First-principles data

When triclinic AsI3F6 (space group P-1) is calculated with r2SCAN+rVV10, the energy separation ΔE to the next valence band is 0.08 eV.
We ran r²SCAN on monoclinic CaSb10O10S6 (space group C2/c) and found that its energy separation ΔE to the next valence band is 0.00 eV.
When rhombohedral PbHgS2 (space group R-3m) is calculated with r2SCAN+rVV10, the energy separation ΔE to the next valence band is 0.99 eV.
When triclinic C6H14Cl4N2Pd (space group P-1) is calculated with r2SCAN+rVV10, the energy separation ΔE to the next valence band is 0.08 eV.
We ran r²SCAN on orthorhombic AgVO3 (space group Cmcm) and found that its energy separation ΔE to the next valence band is 0.20 eV.
When tetragonal Tl2SeCl2F4 (space group I4/mmm) is calculated with r²SCAN, the energy separation ΔE to the next valence band is 0.43 eV.
When tetragonal ordered Cs0.8Rb0.2Cl (space group I4/mmm) is calculated with r2SCAN+rVV10, the energy separation ΔE to the next valence band is 0.00 eV.
When YAgSe2 (space group Cm) is calculated with r²SCAN, the energy separation ΔE to the next valence band is 0.15 eV.
When cubic LiAl5S8 (space group F-43m) is calculated with r²SCAN, the energy separation ΔE to the next valence band is 0.00 eV.
When tetragonal NaCd2AlO4 (space group I-42m) is calculated with r²SCAN, the energy separation ΔE to the next valence band is 0.20 eV.
When triclinic C12H20N2O5 (space group P-1) is calculated with r2SCAN+rVV10, the energy separation ΔE to the next valence band is 0.00 eV.
We ran r²SCAN on rhombohedral Cs2B12Cl12 (space group R-3) and found that its energy separation ΔE to the next valence band is 0.03 eV.
When hexagonal WMoTe3Se (space group P-6m2) is calculated with r2SCAN+rVV10, the energy separation ΔE to the next valence band is 0.08 eV.
When BaS2O7 (space group P-1) is calculated with r²SCAN, the energy separation ΔE to the next valence band is 0.04 eV.
When orthorhombic Cs2AgAlAs2 (space group Ibam) is calculated with r2SCAN+rVV10, the energy separation ΔE to the next valence band is 0.21 eV.
We ran r²SCAN on orthorhombic CdPdPt2O6 (space group Cmmm) and found that its energy separation ΔE to the next valence band is 1.11 eV.